Calculated properties

formula, symmetry, theory, remark, result
BaMgSe2, R-3m, MACE-MPA-0 (machine-learned potential), -, "unit cell volume (hexagonal axes, 12 atoms) 340.4 Å³"
LaNi₂P₂, "I4/mmm, no. 139", PET-OMat-S (machine-learned potential), -, unit cell volume 155.7 Å³; number of formula units Z 2
Mn₅Ru, "Amm2, no. 38", MACE-MPA-0 (machine-learned potential), -, unit cell volume 138.5 Å³; number of formula units Z 2
ScAlO3, R-3c, PW91, -, "unit cell volume (hexagonal axes, Z = 6) 290.3 Å³"
Sn2Ge3SiC2, Pm, PET-OMat-S (machine-learned potential), -, unit cell volume 163.1 Å³; number of formula units Z 1
CaInAs, "P6₃/mmc, no. 194", DFT (PBEsol), -, unit cell volume (6 atoms) 147.9 Å³
CrICl, "Pmmn, no. 59", r2SCAN+rVV10, -, unit cell volume 174.2 Å³; number of atoms in the cell 6
AuScAg₂, "Fm3̄m, no. 225", PET-MAD-S 1.6 (machine-learned potential), -, unit cell volume 288.8 Å³; number of atoms in the cell 16
Ti2Mo2CN, Imm2, DFT (PBEsol), -, unit cell volume 146.9 Å³; number of formula units Z 2; volume per atom 12.24 Å³
trigonal Te, -, MACE-MPA-0 (machine-learned potential), doubtful: it relaxed to a cell whose proportions differ from the given one's by over 8%, unit cell volume 97.80 Å³; number of atoms in the cell 3
squaric acid (C₄H₂O₄), -, r2SCAN+rVV10, -, unit cell volume (20 atoms) 187.0 Å³; volume per atom 9.350 Å³
Na₂LiP, "P6₃/mmc, no. 194", HSE06 hybrid DFT, -, unit cell volume 159.8 Å³; number of formula units Z 2
HfTiAsP, "P6₃mc, no. 186", HSE06 hybrid DFT, -, unit cell volume 138.3 Å³; number of formula units Z 2; volume per atom 17.29 Å³
Sb₆O₈S, "R3̄, no. 148", SevenNet-0 (machine-learned potential), -, unit cell volume (hexagonal axes) 835.0 Å³; number of atoms in the cell 45
TaMo₃, "Immm, no. 71", HSE06 hybrid DFT, -, unit cell volume (8 atoms) 127.5 Å³; volume per atom 15.93 Å³
B27-TiB, -, r2SCAN+D3, -, unit cell volume (Z = 4) 83.44 Å³
MgScGa₆, "P4/mmm, no. 123", DFT (PBEsol), -, unit cell volume (8 atoms) 136.8 Å³
SmCoGe, Pnma, r2SCAN meta-GGA, -, unit cell volume (Z = 4) 222.4 Å³
CaEuAs₂, "P6̄m2, no. 187", r2SCAN meta-GGA, -, unit cell volume 108.8 Å³; number of formula units Z 1
Be₃ZnSeTe₃, "R3m, no. 160", GFN1-xTB (tight binding), -, unit cell volume (hexagonal axes) 535.2 Å³; number of atoms in the cell 24; volume per atom 22.30 Å³
Mn2Pt3O8, C2/m, r2SCAN+U+rVV10, -, unit cell volume 313.0 Å³; number of atoms in the cell 26
TlCu₄Br₅, "I4̄, no. 82", r2SCAN+rVV10, -, unit cell volume 505.6 Å³; number of atoms in the cell 20
CuCd₂GaSe₄, "I4̄2m, no. 121", r2SCAN+rVV10, -, unit cell volume 396.6 Å³; number of formula units Z 2
CoPuO4, Cmmm, r2SCAN+U, -, unit cell volume (Z = 2) 145.6 Å³